Computed values

Formula & Space group & Functional & Result \\
\hline
cubic Co$_{2}$MnAs & Fm-3m, No. 225 & r²SCAN & plasma frequency 4.96 eV; rms Fermi velocity 6.28 ×10⁵ m/s; resistivity times mean free path 13.4 ×10⁻¹⁶ Ω m²; spin polarisation of current 100 % \\
orthorhombic CrWP & Pnma, No. 62 & r²SCAN & plasma frequency 1.92 eV; rms Fermi velocity 1.70 ×10⁵ m/s; resistivity times mean free path 26.0 ×10⁻¹⁶ Ω m²; lowest plasma frequency 1.11 eV; highest plasma frequency 2.63 eV; resistivity times mean free path along best axis 15.6 ×10⁻¹⁶ Ω m² \\
Dy2Cr2C3 & C2/m & r²SCAN & plasma frequency 2.17 eV; rms Fermi velocity 2.49 ×10⁵ m/s; resistivity times mean free path 27.0 ×10⁻¹⁶ Ω m²; lowest plasma frequency 1.57 eV; highest plasma frequency 2.97 eV; resistivity times mean free path along best axis 14.7 ×10⁻¹⁶ Ω m² \\
tetragonal NbO$_{2}$ & I4$_{1}$/amd, No. 141 & r²SCAN & plasma frequency 5.04 eV; rms Fermi velocity 6.94 ×10⁵ m/s; resistivity times mean free path 13.6 ×10⁻¹⁶ Ω m²; lowest plasma frequency 2.05 eV; highest plasma frequency 6.00 eV; resistivity times mean free path along best axis 9.63 ×10⁻¹⁶ Ω m² \\
cubic OsWV$_{2}$ & Fm-3m, No. 225 & r²SCAN & plasma frequency 4.43 eV; rms Fermi velocity 4.56 ×10⁵ m/s; resistivity times mean free path 12.6 ×10⁻¹⁶ Ω m² \\
orthorhombic Ir$_{6}$Hf$_{5}$Sc & Immm, No. 71 & r²SCAN & plasma frequency 4.32 eV; rms Fermi velocity 4.33 ×10⁵ m/s; resistivity times mean free path 13.2 ×10⁻¹⁶ Ω m²; lowest plasma frequency 3.61 eV; highest plasma frequency 5.42 eV; resistivity times mean free path along best axis 7.90 ×10⁻¹⁶ Ω m² \\
Sr3In2Al2 & Immm & r²SCAN & plasma frequency 2.75 eV; rms Fermi velocity 3.96 ×10⁵ m/s; resistivity times mean free path 27.9 ×10⁻¹⁶ Ω m²; lowest plasma frequency 1.51 eV; highest plasma frequency 3.74 eV; resistivity times mean free path along best axis 16.3 ×10⁻¹⁶ Ω m² \\
rhombohedral AlCuPtBa & R3m, No. 160 & r²SCAN & plasma frequency 4.92 eV; rms Fermi velocity 6.03 ×10⁵ m/s; resistivity times mean free path 14.0 ×10⁻¹⁶ Ω m²; lowest plasma frequency 2.52 eV; highest plasma frequency 5.76 eV; resistivity times mean free path along best axis 10.9 ×10⁻¹⁶ Ω m² \\
orthorhombic ZnPtBa & Pnma, No. 62 & r²SCAN & plasma frequency 3.31 eV; rms Fermi velocity 5.86 ×10⁵ m/s; resistivity times mean free path 27.7 ×10⁻¹⁶ Ω m²; lowest plasma frequency 2.89 eV; highest plasma frequency 3.78 eV; resistivity times mean free path along best axis 22.8 ×10⁻¹⁶ Ω m² \\
EuCu$_4$P$_3$ & #123 & r²SCAN & plasma frequency 3.72 eV; rms Fermi velocity 5.13 ×10⁵ m/s; resistivity times mean free path 19.3 ×10⁻¹⁶ Ω m²; lowest plasma frequency 3.56 eV; highest plasma frequency 3.79 eV; resistivity times mean free path along best axis 18.7 ×10⁻¹⁶ Ω m² \\
rhombohedral AuCu$_{6}$ & R-3m, No. 166 & r²SCAN & plasma frequency 8.08 eV; rms Fermi velocity 10.3 ×10⁵ m/s; resistivity times mean free path 8.07 ×10⁻¹⁶ Ω m²; lowest plasma frequency 7.89 eV; highest plasma frequency 8.18 eV; resistivity times mean free path along best axis 7.92 ×10⁻¹⁶ Ω m² \\
AgRu(PO4)2 & C2/m & r²SCAN & plasma frequency 0.82 eV; rms Fermi velocity 1.86 ×10⁵ m/s; resistivity times mean free path 150 ×10⁻¹⁶ Ω m²; lowest plasma frequency 0.14 eV; highest plasma frequency 1.39 eV; resistivity times mean free path along best axis 52.8 ×10⁻¹⁶ Ω m² \\
hexagonal Rh$_{3}$Zr$_{5}$ & P6$_{3}$/mcm, No. 193 & r²SCAN & plasma frequency 2.76 eV; rms Fermi velocity 2.60 ×10⁵ m/s; resistivity times mean free path 18.3 ×10⁻¹⁶ Ω m²; lowest plasma frequency 2.13 eV; highest plasma frequency 3.71 eV; resistivity times mean free path along best axis 11.4 ×10⁻¹⁶ Ω m² \\
tetragonal SnRh$_{2}$Ca$_{5}$ & I4/mcm, No. 140 & r²SCAN & plasma frequency 1.51 eV; rms Fermi velocity 2.49 ×10⁵ m/s; resistivity times mean free path 61.4 ×10⁻¹⁶ Ω m²; lowest plasma frequency 0.96 eV; highest plasma frequency 1.72 eV; resistivity times mean free path along best axis 47.0 ×10⁻¹⁶ Ω m² \\
orthorhombic InMg$_{2}$Sr$_{6}$ & Fmmm, No. 69 & r²SCAN & plasma frequency 2.94 eV; rms Fermi velocity 3.99 ×10⁵ m/s; resistivity times mean free path 25.0 ×10⁻¹⁶ Ω m²; lowest plasma frequency 2.65 eV; highest plasma frequency 3.12 eV; resistivity times mean free path along best axis 22.6 ×10⁻¹⁶ Ω m² \\
cubic Mn$_{5}$NiS$_{8}$ & F-43m, No. 216 & r²SCAN & plasma frequency 1.96 eV; rms Fermi velocity 2.99 ×10⁵ m/s; resistivity times mean free path 41.6 ×10⁻¹⁶ Ω m²; spin polarisation of current 100 % \\
tetragonal Be$_{12}$Pd & I4/mmm, No. 139 & r²SCAN & plasma frequency 3.97 eV; rms Fermi velocity 6.21 ×10⁵ m/s; resistivity times mean free path 20.9 ×10⁻¹⁶ Ω m²; lowest plasma frequency 3.59 eV; highest plasma frequency 4.63 eV; resistivity times mean free path along best axis 15.7 ×10⁻¹⁶ Ω m² \\
monoclinic IrCa$_{2}$ & C2/m, No. 12 & r²SCAN & plasma frequency 2.60 eV; rms Fermi velocity 4.95 ×10⁵ m/s; resistivity times mean free path 37.3 ×10⁻¹⁶ Ω m²; lowest plasma frequency 1.92 eV; highest plasma frequency 3.50 eV; resistivity times mean free path along best axis 21.7 ×10⁻¹⁶ Ω m² \\
tetragonal In$_{2}$PdRhBa & P4/nmm, No. 129 & r²SCAN & plasma frequency 3.97 eV; rms Fermi velocity 5.07 ×10⁵ m/s; resistivity times mean free path 16.7 ×10⁻¹⁶ Ω m²; lowest plasma frequency 3.00 eV; highest plasma frequency 4.37 eV; resistivity times mean free path along best axis 14.1 ×10⁻¹⁶ Ω m² \\
rhombohedral In$_{2}$Pt$_{3}$Mg$_{2}$ & R-3m, No. 166 & r²SCAN & plasma frequency 5.31 eV; rms Fermi velocity 9.31 ×10⁵ m/s; resistivity times mean free path 17.0 ×10⁻¹⁶ Ω m²; lowest plasma frequency 2.56 eV; highest plasma frequency 6.25 eV; resistivity times mean free path along best axis 12.5 ×10⁻¹⁶ Ω m² \\
orthorhombic Al$_{9}$Zn$_{2}$Sr$_{3}$ & Immm, No. 71 & r²SCAN & plasma frequency 4.08 eV; rms Fermi velocity 6.27 ×10⁵ m/s; resistivity times mean free path 19.7 ×10⁻¹⁶ Ω m²; lowest plasma frequency 3.90 eV; highest plasma frequency 4.34 eV; resistivity times mean free path along best axis 17.6 ×10⁻¹⁶ Ω m² \\
monoclinic Al$_{9}$Pd$_{3}$Mg & C2/m, No. 12 & r²SCAN & plasma frequency 4.15 eV; rms Fermi velocity 6.63 ×10⁵ m/s; resistivity times mean free path 20.4 ×10⁻¹⁶ Ω m²; lowest plasma frequency 3.79 eV; highest plasma frequency 4.40 eV; resistivity times mean free path along best axis 18.5 ×10⁻¹⁶ Ω m² \\
hexagonal Ga$_{2}$ZnAu$_{2}$ & P6$_{3}$/mmc, No. 194 & r²SCAN & plasma frequency 6.64 eV; rms Fermi velocity 9.84 ×10⁵ m/s; resistivity times mean free path 11.6 ×10⁻¹⁶ Ω m²; lowest plasma frequency 5.64 eV; highest plasma frequency 7.08 eV; resistivity times mean free path along best axis 10.6 ×10⁻¹⁶ Ω m² \\
BaAg2Au & R-3m & r²SCAN & plasma frequency 4.59 eV; rms Fermi velocity 7.33 ×10⁵ m/s; resistivity times mean free path 18.2 ×10⁻¹⁶ Ω m²; lowest plasma frequency 3.10 eV; highest plasma frequency 5.18 eV; resistivity times mean free path along best axis 14.7 ×10⁻¹⁶ Ω m² \\
rhombohedral Ir$_{2}$RhNiLa$_{6}$ & R3, No. 146 & r²SCAN & plasma frequency 2.30 eV; rms Fermi velocity 2.82 ×10⁵ m/s; resistivity times mean free path 28.1 ×10⁻¹⁶ Ω m²; lowest plasma frequency 2.25 eV; highest plasma frequency 2.40 eV; resistivity times mean free path along best axis 26.9 ×10⁻¹⁶ Ω m² \\
rhombohedral WTi$_{4}$C$_{5}$ & R-3m, No. 166 & r²SCAN & plasma frequency 3.98 eV; rms Fermi velocity 5.63 ×10⁵ m/s; resistivity times mean free path 18.6 ×10⁻¹⁶ Ω m²; lowest plasma frequency 3.85 eV; highest plasma frequency 4.05 eV; resistivity times mean free path along best axis 17.5 ×10⁻¹⁶ Ω m² \\
tetragonal Cu$_{2}$K$_{3}$Br$_{7}$ & I4/mmm, No. 139 & r2SCAN+U+rVV10 & plasma frequency 2.33 eV; rms Fermi velocity 5.27 ×10⁵ m/s; resistivity times mean free path 48.4 ×10⁻¹⁶ Ω m²; lowest plasma frequency 0.37 eV; highest plasma frequency 2.84 eV; resistivity times mean free path along best axis 32.6 ×10⁻¹⁶ Ω m² \\
tetragonal In$_{2}$Mg$_{6}$N & P4/mmm, No. 123 & r²SCAN & plasma frequency 5.10 eV; rms Fermi velocity 8.07 ×10⁵ m/s; resistivity times mean free path 16.0 ×10⁻¹⁶ Ω m²; lowest plasma frequency 4.78 eV; highest plasma frequency 5.25 eV; resistivity times mean free path along best axis 15.5 ×10⁻¹⁶ Ω m² \\
cubic SnIrNiHf & F-43m, No. 216 & r²SCAN & plasma frequency 4.20 eV; rms Fermi velocity 4.23 ×10⁵ m/s; resistivity times mean free path 12.0 ×10⁻¹⁶ Ω m² \\
rhombohedral AlAg$_{2}$Mg$_{4}$ & R-3m, No. 166 & r²SCAN & plasma frequency 6.70 eV; rms Fermi velocity 10.4 ×10⁵ m/s; resistivity times mean free path 11.8 ×10⁻¹⁶ Ω m²; lowest plasma frequency 6.30 eV; highest plasma frequency 6.90 eV; resistivity times mean free path along best axis 11.1 ×10⁻¹⁶ Ω m² \\
tetragonal Sn$_{5}$AgCa$_{2}$ & I-42m, No. 121 & r²SCAN & plasma frequency 4.53 eV; rms Fermi velocity 7.06 ×10⁵ m/s; resistivity times mean free path 18.8 ×10⁻¹⁶ Ω m²; lowest plasma frequency 3.43 eV; highest plasma frequency 4.99 eV; resistivity times mean free path along best axis 16.5 ×10⁻¹⁶ Ω m² \\
monoclinic CoCuS$_{4}$ & P2/m, No. 10 & r²SCAN & plasma frequency 3.76 eV; rms Fermi velocity 4.65 ×10⁵ m/s; resistivity times mean free path 17.2 ×10⁻¹⁶ Ω m²; lowest plasma frequency 3.29 eV; highest plasma frequency 4.21 eV; resistivity times mean free path along best axis 13.8 ×10⁻¹⁶ Ω m² \\